First-principles data

When cubic Au4Al (P213) (spin polarization neglected) is calculated with r2SCAN, the density ρ is 15.93 g/cm^3, the atomisation energy per atom is 3.67 eV/atom and the density of states at the Fermi energy is 0.282 per eV per atom. In the lab, Au4Al (cubic, P4132) shows a density of 16.2 g/cm³.
When ScHf2Sb (I-4) is calculated with r2SCAN, the density ρ is 9.58 g/cm^3, the ΔE vs. competing phases is 76 meV atom⁻¹ and the density of states at the Fermi energy is 0.791 per eV per atom.
We ran r2SCAN on monoclinic In2Ga3N5 (P21) and found that its density ρ is 6.56 g/cm^3, its ΔE vs. competing phases is 16 meV atom⁻¹ and its atomisation energy per atom is 4.14 eV/atom.
When trigonal Fe4AlGe (P3m1) is calculated with r2SCAN, the density ρ is 7.41 g/cm^3 and the atomisation energy per atom is 4.34 eV/atom.
We ran r²SCAN+D4 on monoclinic BiAsO3 (P21) and found that its density ρ is 7.23 g/cm^3 and its ΔE vs. competing phases is 17 meV atom⁻¹.
We ran r²SCAN+U on rhombohedral FeSb3(PO4)6 (R3) and found that its density ρ is 3.69 g/cm^3 and its ΔE vs. competing phases is -13 meV atom⁻¹.
We ran r2SCAN on trigonal Cu2Zn2Ga (P3m1) and found that its density ρ is 7.65 g/cm^3, its ΔE vs. competing phases is 12 meV atom⁻¹, its atomisation energy per atom is 2.82 eV/atom and its density of states at the Fermi energy is 0.23 per eV per atom.
We ran r²SCAN+rVV10 on amorphous 27.4In2O3-28GeO2-24.2SnO2-20.4SiO2 (mol%) (remark: a learned potential made the glass) and found that its density ρ is 5.54 g/cm^3.
We ran HSE06 on orthorhombic Sb4N6O (Pnnm) and found that its density ρ is 4.155 g/cm^3, its mean distance to the closest neighbouring atom is 1.923 Å, its lattice constant a is 7.027 Å, its b-axis lattice constant is 8.109 Å, its c is 8.236 Å and its mean bond length between the Sb site and its 4 nearest neighbours is 1.947 Å.
When monoclinic Li8Mn3Sn4O15 (C2/m) is calculated with r²SCAN+U, the density ρ is 5.06 g/cm^3 and the ΔE vs. competing phases is 14 meV atom⁻¹.
We ran r²SCAN+rVV10 on amorphous 66.3SiO2-9.3P2O5-17.4TiO2-7La2O3 (mol%) (remark: a learned potential made the glass) and found that its density ρ is 3.029 g/cm^3, its tensile modulus is 73.563 GPa, its average cation coordination number is 4.460, its bond length averaged over all bonds is 1.812 Å and its per-atom formation energy is -3.004 eV/atom.
We ran r2SCAN on Sr2CoMnSi2O10 (P-1) and found that its density ρ is 4.54 g/cm^3, its ΔE vs. competing phases is 53 meV atom⁻¹ and its atomisation energy per atom is 5.66 eV/atom.
We ran r²SCAN+rVV10 on amorphous 65.9SiO2-15.6Al2O3-18.5MgO (mol%) (remark: a learned potential made the glass) and found that its density ρ is 2.593 g/cm^3, its tensile modulus is 82.997 GPa, its average cation coordination number is 4.153, its bond length averaged over all bonds is 1.739 Å and its per-atom formation energy is -3.007 eV/atom.
When rhombohedral CoPdGeSi3 (R3m) is calculated with r2SCAN, the density ρ is 6.107 g/cm^3, the mean distance to the closest neighbouring atom is 2.325 Å, the lattice constant a is 3.842 Å, the c is 20.57 Å and the mean bond length between the Pd site and its 8 nearest neighbours is 2.541 Å.
We ran r2SCAN on orthorhombic V3B (Cmcm) and found that its density ρ is 6.09 g/cm^3, its ΔE vs. competing phases is 47 meV atom⁻¹, its atomisation energy per atom is 5.50 eV/atom and its density of states at the Fermi energy is 0.89 per eV per atom.
When rhombohedral InZn2 (R-3m) is calculated with r2SCAN, the density ρ is 6.615 g/cm^3, the lattice constant a is 4.103 Å, the c is 12.69 Å and the mean bond length between the Zn site and its 7 nearest neighbours is 2.738 Å.
When tetragonal MnAlSi (I4mm) is calculated with r2SCAN, the density ρ is 5.13 g/cm^3, the ΔE vs. competing phases is 30 meV atom⁻¹ and the atomisation energy per atom is 4.12 eV/atom.
We ran r²SCAN+rVV10 on amorphous As34Se32S34 (remark: a learned potential made the glass) and found that its density ρ is 3.680 g/cm^3, its tensile modulus is 14.188 GPa, its mean coordination number is 2.340, its bond length averaged over all bonds is 2.334 Å and its per-atom formation energy is -0.032 eV/atom.
We ran r2SCAN on tetragonal Y8Ge5S (I-4) and found that its density ρ is 5.43 g/cm^3.
When orthorhombic ScPd3Ga (Cmcm) is calculated with r2SCAN (remark: elastically unstable), the density ρ is 9.19 g/cm^3.
We ran r2SCAN on chalcopyrite CuInSe2 (I-42d) and found that its density ρ is 5.69 g/cm^3, its ΔE vs. competing phases is -36 meV atom⁻¹, its atomisation energy per atom is 3.40 eV/atom and its density of states at the Fermi energy is 0.00 per eV per atom. When CuInSe2 (I-42d) is measured, the density is 5.78 g/cm³ (tetragonal) and the cohesive energy is 3.239 eV per atom (mass spectrometry).
When monoclinic AuIrO4 (C2/m) is calculated with r²SCAN+rVV10, the density ρ is 9.72 g/cm^3, the ΔE vs. competing phases is 70 meV atom⁻¹, the atomisation energy per atom is 4.30 eV/atom and the density of states at the Fermi energy is 0.26 per eV per atom.
When BeZn3Se2S2 (Cmm2) is calculated with HSE06, the density ρ is 4.452 g/cm^3, the mean distance to the closest neighbouring atom is 2.258 Å, the lattice constant a is 7.643 Å, the b-axis lattice constant is 7.694 Å, the c is 5.420 Å and the mean separation ⟨d⟩ between selenium and its 4 closest neighbors is 2.392 Å.
When tetragonal CeCoSb2 (P4/nmm) is calculated with r²SCAN+rVV10, the density ρ is 8.04 g/cm^3, the ΔE vs. competing phases is 42 meV atom⁻¹, the atomisation energy per atom is 4.42 eV/atom and the density of states at the Fermi energy is 0.96 per eV per atom.